{"compound": "hcp Pt", "space_group": "P63/mmc", "method": "AM05", "volume of the unit cell (2 atoms) [Å³]": 30.07}
{"compound": "BaSnCuSe3", "space_group": "P21/m", "method": "r2SCAN", "cell volume V (12 atoms) [Å³]": 326.2}
{"compound": "Ag₂YZn", "space_group": "No. 15", "method": "PBEsol", "unit cell volume [Å³]": 307.9, "number of atoms in the cell": 16, "volume per atom [Å³]": 19.24}
{"compound": "ReRuSi₂", "space_group": "No. 225", "method": "PBEsol", "unit-cell volume (Z = 4) [Å³]": 202.7}
{"compound": "HfS₈Si₂Zr", "space_group": "No. 119", "method": "PBE", "unit-cell volume [Å³]": 507.8, "number of formula units Z": 2}
{"compound": "BaSr2CaS4", "space_group": "P2/m", "method": "PBEsol", "unit cell volume [Å³]": 215.3, "number of atoms in the cell": 8}
{"compound": "La2NiMnO6", "space_group": "P21/c", "method": "r2SCAN+U", "conventional cell volume (Z = 2) [Å³]": 233.6}
{"compound": "AlN₂Sc", "space_group": "No. 166", "method": "PET-OMat-S (machine-learned potential)", "conventional cell volume (hexagonal axes) [Å³]": 119.9, "number of formula units Z": 3}
{"compound": "Bi₂PbS₂Se₂", "space_group": "No. 166", "method": "r2SCAN+rVV10", "unit cell volume (hexagonal axes) [Å³]": 577.5, "number of formula units Z": 3}
{"compound": "Al₂TiV", "space_group": "No. 123", "method": "r2SCAN", "volume of the unit cell [Å³]": 61.56, "number of formula units Z": 1}
{"compound": "PPd₃Tl₂", "space_group": "No. 63", "method": "r2SCAN", "volume of the conventional unit cell (24 atoms) [Å³]": 451.9}
{"compound": "SnGeSi2N4", "space_group": "I-4", "method": "r2SCAN", "cell volume (16 atoms) [Å³]": 202.9}